Simulation summary

According to HSE06 hybrid DFT, KNa2MnCl6 [P1] has a calculated band gap of 1.80 eV. According to DFT-LDA, NiAs-type TiSb [P63/mmc] (remark: doubtful) has a mean Fermi velocity of 1.856 10⁵ m/s. According to r2SCAN with HSE06 band edges, a missing B atom (v$_{B}$) in tetragonal BLiO$_2$ (at the allowed chemical potentials that minimize its formation energy) has a formation energy with Fermi level in mid gap of 0.53 eV. At the r2SCAN+rVV10 level, MgSO$_3$·6H$_2$O [R3] shows a mean phonon frequency (Mg) of 315 cm-1, a mean phonon frequency (H) of 1685 cm-1, a mean phonon frequency (S) of 483 cm-1 and a mean phonon frequency (O) of 416 cm-1. According to SevenNet-0 (machine-learned potential), Ni2In-type CoGeMn (uniaxial ε_[11$\bar{2}$0] = +3%, ε$_⊥$ = 0) has a lowest optical phonon at the zone centre (negative if imaginary) of -69.84 cm⁻¹. According to r2SCAN+rVV10, a neutral Sn vacancy (site 2 of 2) in a sheet of NbSn3S8 (36-atom cell, from the pure elements) (remark: doubtful: it includes the strain energy of another functional's geometry) has a formation energy of 4.43 eV. According to r2SCAN meta-GGA, K4FeNp3O12 [Im-3m] has a sizes of spin moments (with spin-orbit coupling, Fe) of 3.54 μB. At the r2SCAN meta-GGA level, CGeSc$_3$ [Pm$\bar{3}$m] shows an electrons per atom (filled shells, Sc 3d) of 1.8, a band centre from the Fermi level (filled shells, Sc 3d) of -2.59 eV, an electrons per atom (filled shells, Ge 4s) of 1.5, a band centre from the Fermi level (filled shells, Ge 4s) of -8.93 eV, an electrons per atom (filled shells, Ge 4p) of 3.4 and a band centre from the Fermi level (filled shells, Ge 4p) of -2.78 eV. At the r2SCAN+U level, Cs2U3MoO12 [R-3m] shows a quadrupole coupling size (Mo) of 8.29 MHz and a highest NQR line (Mo) of 2.49 MHz. According to r2SCAN meta-GGA, MgRu$_4$Sc$_5$ [P4/mmm] has a bulk modulus of 100 GPa. According to r2SCAN+rVV10, amorphous Si$_{0.4}$Al$_{0.31}$Hf$_{0.29}$O$_{0.942}$N$_{0.602}$ (remark: a learned potential made the glass) has a harmonic heat capacity (500 K) of 0.551 J/(g K) and a harmonic heat capacity (600 K) of 0.581 J/(g K). At the r2SCAN meta-GGA level, CaOSZn [Cmc2$_1$] shows a bulk over shear modulus of 2.02, a longitudinal sound speed of 5.96 km/s, a transverse sound speed of 3.26 km/s, a mean sound speed of 3.63 km/s, a Debye temperature of 416 K and a minimum lattice thermal conductivity of 1.0 W/(m K). At the HSE06 hybrid DFT level, gamma0-Li$_2$O$_4$SiZn(10$\bar{2}$) (Li-terminated, with O beneath, from the bulk band edges) shows a surface electron affinity of 1.17 eV. According to r2SCAN meta-GGA, CsI$_6$Pa [R$\bar{3}$m] has an electronic permittivity of 4.15. According to r2SCAN+rVV10, Te$_3$Th [P2$_1$/m] (at T = 600 K) has a lattice thermal conductivity within one 100 nm grain (a) of 0.84 W/(m K), a lattice thermal conductivity within one 100 nm grain (b) of 1.0 W/(m K) and a lattice thermal conductivity within one 100 nm grain (c) of 0.20 W/(m K). At the r2SCAN meta-GGA level, CoFe$_2$Pt$_5$ [Pbam] (remark: metallic, and in good metals electrons carry most of the heat) shows a bulk over shear modulus of 2.44, a longitudinal sound speed of 4.66 km/s, a transverse sound speed of 2.40 km/s, a mean sound speed of 2.69 km/s, a Debye temperature of 331 K and a minimum lattice thermal conductivity of 0.90 W/(m K).